{"compound": "Au(111) on top of Ga2O3(010) (β-gallia type)", "method": "r2SCAN+rVV10", "remark": "this method failed a lab check: a work of adhesion's change between two substrates", "interfacial work of separation [J/m2]": 1.14, "Wad (capped at 2γ_metal) [J/m2]": 1.14, "equilibrium contact angle [degrees]": 94.1}
{"compound": "CaHfPb2O6", "space_group": "P4mm", "method": "SCAN", "remark": "doubtful", "hole eff. mass (directional harmonic avg.) [mₑ]": 1.759}
{"compound": "Hf14.2Al11.5Ta8.1O66.1 glass", "method": "r2SCAN", "remark": "a learned potential made the glass", "ε(0)": 15.489}
{"compound": "C8H16CuN8Pt", "space_group": "P-1", "method": "r2SCAN+rVV10", "Curie–Weiss temperature [K]": 0.035}